First-principles data

ordered Hf0.5Zr0.5Br4 [P2] by MACE-MPA-0+D3(BJ) (machine-learned potential) => lowest ω_opt(Γ) (< 0 if imaginary) 32.72 cm⁻¹
ScLuSi [I4/mmm] by MACE-MPA-0 (machine-learned potential) => lowest ω_opt(Γ) (< 0 if imaginary) 63.16 cm⁻¹
CdBa2B2O6 [C2/m] by DFT-PBEsol => lowest ω_opt(Γ) (< 0 if imaginary) 86.58 cm⁻¹, relative permittivity εr (electronic contribution, averaged over directions) 3.667, static refractive index n(0) averaged over directions 1.915
Ga2Rh3Nb [P4/mmm], in the VRh3Ga2 lattice by DFT-r2SCAN => lowest ω_opt(Γ) (< 0 if imaginary) 109.9 cm⁻¹
Sn2Pd [Fm-3m], uniaxial [001] strain of +3% by PET-OMAD-S (machine-learned potential) => lowest ω_opt(Γ) (< 0 if imaginary) 114.9 cm⁻¹
Sc2O2S [P-3m1], -4.5% uniaxial strain along [0001] by DFT-PBEsol => lowest ω_opt(Γ) (< 0 if imaginary) 203.6 cm⁻¹, mean κ_lat (T = 300 K) 17.54 W/(m K), in-plane (⊥ c) lattice thermal conductivity at 300 K 18.28 W/(m K), c-axis κ_lat at 300 K 16.06 W/(m K), directionally averaged lattice thermal conductivity at 300 K without isotope scattering 17.66 W/(m K)
PdV5 [Cmmm], uniaxial [001] strain of -0.75% by SevenNet-l3i5 (machine-learned potential) => lowest ω_opt(Γ) (< 0 if imaginary) -56.34 cm⁻¹
ordered AgIn0.5Ga0.5O2 [P-3m1] by DFT-PBEsol => lowest ω_opt(Γ) (< 0 if imaginary) 30.81 cm⁻¹
NbTaN [P31m] by DFT-PBEsol => lowest ω_opt(Γ) (< 0 if imaginary) 128.3 cm⁻¹, phonon contribution to the basal-plane electrical resistivity at 300 K 35.64 μΩ cm, phonon resistivity ρph parallel to c at T = 300 K 21.56 μΩ cm, λ 0.404, electron mean free path λ (300 K) 5.585 nm
AgCu2AsTe4 [I-42m] by DFT-HSE06 => lowest ω_opt(Γ) (< 0 if imaginary) 31.67 cm⁻¹
MgPd3 [I4/mmm] by DFT-PBEsol => lowest ω_opt(Γ) (< 0 if imaginary) 133.2 cm⁻¹
NiMoHfSi2 [I-4m2] by DFT-PBEsol => lowest ω_opt(Γ) (< 0 if imaginary) 75.61 cm⁻¹